According to HSE12s, In3AlP2Sb2 (No. 6) has a unit cell volume of 226.2 Å³ and a number of formula units Z of 1. At the PET-OMat-S (machine-learned potential) level, MnFeNi2 (No. 47) shows a unit-cell volume of 46.87 Å³ and a number of formula units Z of 1. According to GGA-PBEsol, TiNi6Al (No. 123) has a volume of the unit cell of 88.48 Å³, a number of formula units Z of 1 and a volume per atom of 11.06 Å³. At the r2SCAN+rVV10 level, GePbC3 (No. 166) shows a cell volume (hexagonal axes) of 398.8 Å³ and a number of atoms in the cell of 30. According to r²SCAN, LiBaMn2As3 (No. 25) has a volume of the unit cell (Z = 1) of 161.6 Å³. According to r²SCAN, Ta4AgAu (No. 1) has a cell volume (Z = 1) of 106.9 Å³. At the GGA-PBE level, InN (No. 216) shows a conventional cell volume of 128.7 Å³ and a number of formula units Z of 4. According to r2SCAN+rVV10, PdSeIBr (No. 2) has a cell volume (8 atoms) of 220.6 Å³ and a volume per atom of 27.58 Å³. According to r²SCAN, CsNi2Se2 (Cmmm) has a unit cell volume of 469.6 Å³, a number of formula units Z of 4 and a volume per atom of 23.48 Å³. According to r²SCAN, Ni2NbAl (Fm-3m) has a volume of the unit cell of 210.4 Å³ and a number of formula units Z of 4. At the r²SCAN level, BaSrAg4Sn2S4Se4 (P2) shows a unit cell volume of 419.7 Å³, a number of formula units Z of 1 and a volume per atom of 26.23 Å³. According to GGA-PBEsol, NbSbF (No. 160) has a unit cell volume (hexagonal axes, Z = 3) of 178.9 Å³.